Simulation summary

At the PET-MAD-S 1.6 (machine-learned potential) level, tetragonal intermetallic PtAg (No. 123) shows a unit cell volume (Z = 1) of 32.38 Å³.
According to r2SCAN meta-GGA, tetragonal Ti3NP (No. 140) has a unit cell volume (Z = 4) of 261.0 Å³.
At the DFT (PBEsol) level, layered perovskite Sr2MoO4 (I4/mmm) shows a unit cell volume (14 atoms) of 193.4 Å³.
At the r2SCAN+rVV10 level, K2NaCoCl6 (C2/m) shows a volume of the conventional unit cell (Z = 2) of 489.6 Å³.